{"compound": "Ba2Au3Zn4Ga", "space_group": "P-4m2", "method": "r2SCAN", "principal EFG component Vzz at the Ba site [×10²¹ V/m²]": 0.72, "EFG asymmetry (Ba)": 0.73, "absolute value of eQV_zz/h at the barium nucleus [MHz]": 4.14, "highest nuclear quadrupole resonance frequency of barium [MHz]": 2.24, "principal EFG component Vzz at the Ga site [×10²¹ V/m²]": -5.54, "EFG asymmetry (Ga)": 0.00}
{"compound": "P42/mnm CrO2(100) on Amm2 BaTiO3(100)", "method": "r²SCAN+rVV10 with HSE06 band edges", "remark": "this method failed a lab check: a barrier's change between two metals on one substrate", "n-type Schottky barrier [eV]": 1.28, "p-type Schottky barrier [eV]": 2.24}
{"compound": "Sc2Re3Os", "space_group": "P63/mmc", "system": "(21-30) surface", "method": "r2SCAN", "work function [eV]": 3.9}
{"compound": "RuBrF3", "space_group": "Cmmm", "method": "r²SCAN+rVV10", "principal EFG component Vzz at the Ru site [×10²¹ V/m²]": 2.84, "EFG asymmetry (Ru)": 0.32, "absolute value of eQV_zz/h at the ruthenium nucleus [MHz]": 31.6, "highest nuclear quadrupole resonance frequency of ruthenium [MHz]": 9.28, "principal EFG component Vzz at the Br site [×10²¹ V/m²]": -38.0, "EFG asymmetry (Br)": 0.35}
{"compound": "Sr2AuZn4Sn3", "space_group": "P-4m2", "method": "r2SCAN", "density of states at the Fermi level with spin-orbit coupling [per eV per atom]": 0.27}
{"compound": "Ga2AlP2As", "space_group": "P-3m1", "system": "at 1.5 GPa", "method": "PBEsol", "near-Fermi-level density of states (DOS, window half-width ≈ 0.2 eV) [states/eV per atom]": 0.418}
{"compound": "Y5PdSe4", "space_group": "C2/m", "method": "r2SCAN", "C11 [GPa]": 117, "C12 [GPa]": 64.1, "C13 [GPa]": 42.2, "C22 [GPa]": 128, "C23 [GPa]": 36.6, "C33 [GPa]": 135}
{"compound": "La2NiCu3Sn4", "space_group": "P-4m2", "method": "r2SCAN", "CIELAB lightness L*": 77, "CIELAB red-green coordinate a*": -1, "CIE b*": 6, "colour coordinate C* (CIELAB)": 6}